DFT-PBEsol predicts that IrPdSi2 in Pmm2 has a volume of the conventional unit cell (Z = 1) of 54.60 Å³.
DFT-r2SCAN predicts that Ag3Br2Cl3 in Cm has a unit cell volume (16 atoms) of 409.6 Å³.
PET-OMat-S (machine-learned potential) gives YbNi2Ge2 in I4/mmm a conventional cell volume (Z = 2) of 158.2 Å³ and a volume per atom of 15.82 Å³.
HSEsol gives InGaTeSe in P63mc a volume of the conventional unit cell (8 atoms) of 239.5 Å³.